First-principles data

| crystal | space group | system | method | result |
|---|---|---|---|---|
| elpasolite Cs2NaBiF6 | Fm-3m, #225 | - | r2SCAN | mean Bader charge (Cs) 0.91 e; mean Bader charge (Na) 0.91 e; mean Bader charge (Bi) 2.19 e; mean Bader charge (F) -0.82 e |
| rhombohedral barium aluminum arsenide Ba3Al3As5 | R-3c, #167 | Co_{Al}, on the 18e position, fractional coordinates 0.27, 0, 0.25 | r2SCAN+rVV10 with HSE06 band edges | zero phonon line (hole capture at charge -2) 1.32 eV; relaxation energy (hole capture at charge -2) 0.32 eV; mean phonon energy (hole capture at charge -2) 23 meV; lower bound on the Huang Rhys factor (hole capture at charge -2) 14.0; classical barrier to nonradiative capture (hole capture at charge -2) 0.76 eV; emission peak if radiative (hole capture at charge -2) 0.99 eV |
| orthorhombic intermetallic YAu6Zn6 | Immm, #71 | - | r2SCAN | field gradient Vzz (Y) -1.42 ×10²¹ V/m²; field gradient's asymmetry (Y) 0.39 |
| SrGaAsO | P63mc | - | r2SCAN | largest Pockels coefficient 1.84 pm/V; largest n3r 23.6 pm/V; largest n3r over the permittivity along the field 2.05 pm/V |